DFT (r2SCAN) gives HfVN (P4/nmm) a unit cell volume (Z = 2) of 74.34 Å³ and a volume per atom of 12.39 Å³.

DFT (r2SCAN) gives C3 Hf1 Zr2 (P-3m1) a unit cell volume of 77.28 Å³ and a number of formula units Z of 1.

DFT (r2SCAN) predicts that Al2 P4 Sn1 Zn1 (I-4) has a unit cell volume of 344.2 Å³, a number of atoms in the cell of 16 and a volume per atom of 21.51 Å³.

DFT (PBE) predicts that Pd1 Zr3 (P4/mmm) has a unit cell volume of 83.32 Å³ and a number of formula units Z of 1.

DFT (PBE) predicts that Ge1 S2 (Pmc21) has a unit cell volume (6 atoms) of 171.9 Å³.

DFT (PBE) predicts that wurtzite AlN (P63mc) has a unit cell volume of 42.58 Å³ and a number of atoms in the cell of 4.

PET-OMat-S (machine-learned potential) predicts that InAlS2 (C2) (remark: doubtful: it relaxed to a cell whose proportions differ from the given one's by over 8%) has a unit cell volume of 500.3 Å³, a number of formula units Z of 4 and a volume per atom of 31.27 Å³.

DFT (r2SCAN) predicts that Ni1 S2 Te1 (R-3m) has a unit cell volume (hexagonal axes) of 239.3 Å³ and a number of atoms in the cell of 12.

DFT (r2SCAN) gives In1 Sc1 Te2 (P-3m1) a unit cell volume of 126.1 Å³ and a number of atoms in the cell of 4.

r2SCAN+rVV10, at 300 K with vibrations gives 2H-SnS2 a unit cell volume (3 atoms) of 70.02 Å³.

DFT (r2SCAN) predicts that Cu3 Mg2 O6 Sb1 (C2/m) has a unit cell volume (24 atoms) of 284.2 Å³ and a volume per atom of 11.84 Å³.

DFT (PBEsol) predicts that Hf1 Ir2 Si2 (I4/mmm) has a unit cell volume of 151.8 Å³, a number of formula units Z of 2 and a volume per atom of 15.18 Å³.

PBEsol+SOC predicts that FrLi3S2 (P-3m1) has a unit cell volume (6 atoms) of 191.0 Å³.

DFT (r2SCAN) gives BaIn2 (Imma) a unit cell volume (Z = 4) of 391.1 Å³.

PBE+U predicts that Cu2 Ni2 O3 (Fddd) has a unit cell volume (56 atoms) of 710.1 Å³ and a volume per atom of 12.68 Å³.

PET-OMat-S (machine-learned potential) predicts that Ge1 La2 Mg1 O6 (R-3) has a unit cell volume (hexagonal axes) of 362.5 Å³ and a number of atoms in the cell of 30.